Calculated properties

compound, symmetry, system, method, 50% thermal conductivity accumulation frequency [cm⁻¹], 90% thermal conductivity accumulation frequency [cm⁻¹]
rhombohedral Mn₃YBa₄O₁₂, "R-3m, #166", at 300 kelvin, r2SCAN+U, 63, 229
orthorhombic VCsOF₃, "Pbam, #55", at 300 kelvin, r2SCAN+U, 78, 379
monoclinic HfZn₂O₄, "C2/m, #12", at 300 kelvin, DFT (r2SCAN), 54, 170
hexagonal LaPO₄, -, at 300 kelvin, DFT (r2SCAN), 53, 157